crystal & space group & functional & result \\
\hline
Pd3CuZn4 & P4/mmm & r2SCAN meta-GGA & N(EF) 0.26 per eV per atom \\
tetragonal Cr2Ta3 & I4/mmm, tetragonal & DFT (PBEsol) & density of states N(E) averaged over approximately EF ± 0.2 eV 1.124 states/eV per atom \\